Calculated properties

BiInTe in P21/m by r²SCAN+rVV10 -> magnetic moment 0.00 μB per formula unit
Ca4Mn2As2Te3 in P-3m1 by r2SCAN -> magnetic moment 0.00 μB per formula unit
Bi4Te in P-3m1, No. 164 by PBEsol -> magnetic moment 0.00 μB per formula unit
dimagnesium iron hexahydride in Fm-3m, No. 225 by PBEsol -> magnetic moment 0.00 μB per formula unit
Cu2CdI4 in I-42m, No. 121 by r²SCAN+rVV10 -> magnetic moment 0.00 μB per formula unit
lead monosulfide in R3, No. 146 by r²SCAN+rVV10 -> magnetic moment 0.00 μB per formula unit
Mn2Ni2Ta2O9 in P-3c1, No. 165 by r2SCAN -> magnetic moment 0.00 μB per formula unit
Pd2Se3 in Pmmn, No. 59 by optB86b-vdW -> magnetic moment 0.00 μB per formula unit
CrTaF6 in Fm-3m by r²SCAN+rVV10 (remark: other calculations of this phase find no net moment) -> magnetic moment 3.98 μB per formula unit
Hf3CrN4 in R-3m by LDA (remark: another spin order may be lower) -> magnetic moment 1.78 μB per formula unit
DySiO in R-3m by r2SCAN (remark: 4f moments left out) -> magnetic moment 0.00 μB per formula unit
ScGdCuO4 in Cmcm, No. 63 by PBEsol (remark: another spin order may be lower) -> magnetic moment 6.99 μB per formula unit
Pb2InI5 in I4/mcm by r²SCAN+rVV10 -> magnetic moment 0.00 μB per formula unit
orthorhombic perovskite lutetium cobalt oxide by PBE+U -> magnetic moment 0.00 μB per formula unit
A-type dicerium trioxide by r2SCAN (remark: other calculations of this phase find no net moment) -> magnetic moment 2.0 μB per formula unit
BaThAu4 in P6/mmm, No. 191 by r²SCAN+rVV10 -> magnetic moment 0.00 μB per formula unit